Computed values

Within r2SCAN meta-GGA, silver nickel fluoride (AgNiF3) [#167] is found to have a volume of the unit cell (hexagonal axes, 30 atoms) of 361.2 Å³.
cadmium gallium tin arsenide (CdGa2SnAs4) [#121] was studied in r2SCAN+rVV10, where its volume of the unit cell (16 atoms) equals 401.8 Å³.
Within r2SCAN meta-GGA, Fr2GeO3 [#12] is found to have a volume of the unit cell (24 atoms) of 568.1 Å³ and a volume per atom of 23.67 Å³.
tungsten phosphide (WP) [#187] was studied in PET-OMAD-S (machine-learned potential), where its volume of the unit cell (2 atoms) equals 28.49 Å³.
chalcopyrite CuAlSe2 [I-42d] was studied in GGA-PBEsol, where its volume of the unit cell equals 341.4 Å³ and its number of formula units Z equals 4.
Na3Li6Ba2Mg2 intermetallic [#191] was studied in r2SCAN meta-GGA, where its volume of the unit cell equals 414.6 Å³ and its number of formula units Z equals 1.
Within PET-OMAD-S (machine-learned potential), Cd3Zn2Te5 [I-4m2] is found to have a volume of the unit cell of 633.2 Å³ and a number of atoms in the cell of 20.
Ag3PS3 [#161] was studied in PET-OMat-S (machine-learned potential), where its volume of the unit cell (hexagonal axes, Z = 6) equals 927.9 Å³.
Ca2Ag2Al5Ga [Amm2] was studied in GGA-PBEsol, where its volume of the unit cell equals 399.1 Å³ and its number of formula units Z equals 2.
Within GGA-PBEsol, CuNi3Ag2Sn2 [Pmm2] (remark: doubtful: it relaxed to a cell whose proportions differ from the given one's by over 8%) is found to have a volume of the unit cell of 115.7 Å³, a number of formula units Z of 1 and a volume per atom of 14.46 Å³.
PbMgSnS3 [P3m1] was studied in MACE-MPA-0 (machine-learned potential), where its volume of the unit cell (6 atoms) equals 140.2 Å³.
Within r2SCAN+rVV10, NH4F-I is found to have a volume of the unit cell (12 atoms) of 120.5 Å³.
mercury oxide (Hg2O) [#224] was studied in PET-MAD-S 1.6 (machine-learned potential), where its volume of the unit cell (Z = 2) equals 134.9 Å³.
rubidium potassium gold arsenide (RbK4AuAs2) [#166] was studied in r2SCAN meta-GGA, where its volume of the unit cell (hexagonal axes, 24 atoms) equals 778.7 Å³ and its volume per atom equals 32.44 Å³.
Within r2SCAN meta-GGA, V6MoFe intermetallic [#123] is found to have a volume of the unit cell of 104.3 Å³ and a number of atoms in the cell of 8.
Within GGA-PBE, cesium cadmium telluride (Cs2Cd3Te4) [#72] is found to have a volume of the unit cell of 1464 Å³, a number of formula units Z of 4 and a volume per atom of 40.67 Å³.
Within r2SCAN+rVV10, lithium thallium bromide (LiTlBr4) [#82] is found to have a volume of the unit cell (Z = 2) of 376.2 Å³ and a volume per atom of 31.35 Å³.
Pd2HgPb2Bi intermetallic [#42] was studied in r2SCAN meta-GGA, where its volume of the unit cell (Z = 4) equals 547.7 Å³.
Within r2SCAN+rVV10, Ag2HgSiS4 [#82] is found to have a volume of the unit cell of 353.4 Å³ and a number of formula units Z of 2.
Within HSE12s, CrMoAs2 [Pmc21] is found to have a volume of the unit cell (Z = 2) of 117.6 Å³ and a volume per atom of 14.70 Å³.
BaRhIrAl2 [I-4m2] was studied in r2SCAN+rVV10+SOC, where its volume of the unit cell (10 atoms) equals 206.3 Å³ and its volume per atom equals 20.63 Å³.
tungsten molybdenum oxide (WMo2O6) [#162] was studied in r2SCAN meta-GGA, where its volume of the unit cell (9 atoms) equals 97.29 Å³ and its volume per atom equals 10.81 Å³.
potassium yttrium selenide (KYSe2) [#166] was studied in GGA-PBEsol, where its volume of the unit cell (hexagonal axes, Z = 3) equals 337.8 Å³.
Within r2SCAN meta-GGA, Ni2CuAl intermetallic [#119] is found to have a volume of the unit cell of 90.41 Å³ and a number of atoms in the cell of 8.